r²SCAN predicts that PdSeO4 (space group C2/c, monoclinic) has a static relative permittivity of 6.